Calculated properties

## La2Ir3AuGa4 [P-4m2, #115]
r2SCAN results
imaginary part of the interband dielectric function at 0.5 eV: 69
imaginary part of the interband dielectric function at 0.75 eV: 50
imaginary part of the interband dielectric function at 1 eV: 32
imaginary part of the interband dielectric function at 1.25 eV: 25
imaginary part of the interband dielectric function at 1.5 eV: 25
imaginary part of the interband dielectric function at 2 eV: 16

## Zr3TiMoC4 [Cm, #8]
r2SCAN results
atomic volume: 13.2 Å3/atom

## SmMnSi [P4/nmm], (001) surface, ending in Sm over Si
r2SCAN results
surface energy σ: 0.92 J m⁻²

## Hf3Ti3NiSb2 (0001) surface [P-62m, #189], terminated by Ti3Sb2 over Hf3Ni and, on the other side, terminated by Hf3Ni over Ti3Sb2
r2SCAN results
mean E_surf: 1.89 J m⁻²
mean direction-averaged surface stress (tensile positive): 1.0 N/m

## Mg2AsN3 [Cmc21, #36]
r2SCAN results
energy separation ΔE to the next valence band: 0.00 eV

## Sc2RuSnC [P4/mmm, #123]
r2SCAN results
wavelength of the reflectance dip: 550 nm
minimum reflectance of the dip: 43 %

## KPd2F5 [Pnma, #62]
r2SCAN results
main component V_zz of the EFG tensor at K: -1.51 ×10²¹ V/m²
quadrupole asymmetry parameter for potassium: 0.10
magnitude of e²qQ/h at the K site: 2.20 MHz
highest K NQR frequency: 1.10 MHz

## Bi4Sb3Te [Pm, #6]
r2SCAN+rVV10 results
atomic volume: 32.5 Å3/atom

## NaNbO3 [Pm-3m]
r2SCAN results
conduction-band density-of-states effective mass: 2.3 m0
300 K effective density of conduction-band states N_C: 9e+19 per cm³
energy separation to the next conduction band: 0.00 eV
hole effective mass: 1.9 m0
hole density-of-states effective mass: 9.1 m0
effective density of states for holes at room temperature: 6.9e+20 per cm³

## Ti2GaC [R-3m]
PBEsol results
E_form: -0.81 eV atom⁻¹

## Zr2RhGe2 [P4/mbm]
r2SCAN results
B_0: 160 GPa

## Pb2ZrTiO6 [P4/mmm, #123]
PBEsol results
remark: doubtful
electron effective mass m*: 0.74 m0

## Fe3Ir [I4/mmm]
r2SCAN results
magnetization M: 2.37 μB per atom

## LiMn3Br8 [R-3m, #166]
r2SCAN+U+rVV10 results
average Bader volume per Li atom: 3.7 Å^3
average Bader volume per Mn atom: 11.6 Å^3
average Bader volume per Br atom: 33.9 Å^3

## IrVO5 [Pnma]
r2SCAN+U results
remark: the magnetic order is undecided
maximum magnetic moment on an individual atom: 0.21 Bohr magnetons
net magnetization: 0.00 T
absolute value of the spin polarization at E_F: 0.00 %
FM stabilisation energy against the most favourable competing order: -3 meV per magnetic atom

## NaScCr2O8·2H2O [C2/c, #15]
r2SCAN results
average Bader volume per Na atom: 9.1 Å^3
average Bader volume per Sc atom: 8.4 Å^3
average Bader volume per Cr atom: 7.1 Å^3
average Bader volume per O atom: 16.2 Å^3
average Bader volume per H atom: 1.6 Å^3

## alpha-quartz GeO2, Al-vacancy pair (Al_Ge–Vac_O)
HSE06 results
binding energy of the complex for Fermi energy at mid-gap (positive = bound): 1.19 eV
binding energy of the complex for Fermi energy at the conduction band edge (positive = bound): -0.37 eV
binding energy of the complex for neutral defects (positive = bound): 1.76 eV

## Ba3Mg2As4 [C2/m, #12]
r2SCAN+rVV10 results
modulus of elasticity in shear: 28.4 GPa
Young's modulus of elasticity: 70.3 GPa
Poisson's coefficient ν: 0.24
mass density: 4.79 g cm⁻³
bulk modulus (K): 44.3 GPa
Ranganathan–Ostoja-Starzewski anisotropy index: 0.27

## Cs2UO2Br4 [P21/c, #14], calculated at 300 K
r2SCAN+rVV10 results
median phonon mean free path for heat conduction: 5.7 nm
median τ of heat-carrying phonons: 4.3 ps

## Y2Pd3 [Immm, #71]
r2SCAN results
B_0: 105 GPa

## La4Te3S [R-3m, #166]
r2SCAN+rVV10 results
CIE L*: 51
CIELAB a* (+ red, − green): 6
color parameter b*: 10
chroma C*: 11

## Yb3Pd4 [R-3]
r2SCAN results
site-projected magnetic moment of Yb: 0.40 Bohr magnetons

## Ba2Pd6ZnIn [R-3, #148]
r2SCAN results
imaginary part of the interband dielectric function at 0.5 eV: 58
imaginary part of the interband dielectric function at 0.75 eV: 34
imaginary part of the interband dielectric function at 1 eV: 37
imaginary part of the interband dielectric function at 1.25 eV: 23
imaginary part of the interband dielectric function at 1.5 eV: 19
imaginary part of the interband dielectric function at 2 eV: 13

## BaGa2Te4 [I422, #97]
r2SCAN+rVV10 results
modulus of elasticity in shear: 17 GPa
Young's modulus of elasticity: 41 GPa